First-principles data

When half-Heusler ZrPdBi is calculated with PBEsol, the unit cell volume is 269.2 Å³ and the number of formula units Z is 4.

When tetragonal TeClF3 (P4_1, #76) is calculated with r2SCAN+rVV10, the cell volume V (Z = 4) is 432.4 Å³.

We ran PBEsol on hexagonal SrGa2 (P6/mmm, #191) and found that its volume of the conventional unit cell (3 atoms) is 75.02 Å³.

We ran PBEsol on BaSrB2Se5 (P1) and found that its volume of the conventional unit cell is 263.3 Å³, its number of atoms in the cell is 9 and its volume per atom is 29.26 Å³.

We ran PET-OMat-S (machine-learned potential) on InAl4P5 (R3m) and found that its cell volume V (hexagonal axes, 30 atoms) is 656.9 Å³.

We ran BEEF-vdW on orthorhombic BaBr2 (Pnma) and found that its unit cell volume (12 atoms) is 436.9 Å³ and its volume per atom is 36.41 Å³.

We ran PBE on cubic BaLa2O4 (Fd-3m, #227) and found that its cell volume (56 atoms) is 1166 Å³.

We ran r2SCAN on C15 CaPt2 (Fd-3m, #227) and found that its volume of the unit cell (Z = 8) is 448.1 Å³.

When monoclinic ordered CsGeBr1.5I1.5 (Cm, #8) is calculated with PBEsol, the unit-cell volume (20 atoms) is 749.7 Å³ and the volume per atom is 37.48 Å³.

When Ga3P2N (Cmc21) is calculated with PET-OMat-S (machine-learned potential), the cell volume (Z = 4) is 415.1 Å³.

When orthorhombic Ca2ZnO3 (Immm, #71) is calculated with MACE-MPA-0 (machine-learned potential), the unit cell volume (Z = 2) is 153.1 Å³ and the volume per atom is 12.76 Å³.

We ran PBE on Ba2PCl (R-3m) and found that its cell volume (hexagonal axes, Z = 3) is 441.5 Å³ and its volume per atom is 36.79 Å³.

We ran r2SCAN on cuprostibite (Cu2Sb) and found that its unit-cell volume is 96.92 Å³ and its number of formula units Z is 2.

When rhombohedral Pb2CdSn2S5 (R-3m, #166) is calculated with WC, the cell volume V (hexagonal axes, Z = 3) is 723.6 Å³ and the volume per atom is 24.12 Å³.

We ran r2SCAN on tetragonal YRh2B2C (I4/mmm, #139) and found that its conventional cell volume is 146.9 Å³ and its number of atoms in the cell is 12.

We ran r2SCAN on tetragonal Tl3SeO4F (I4/mcm, #140) and found that its unit-cell volume is 674.0 Å³, its number of formula units Z is 4 and its volume per atom is 18.72 Å³.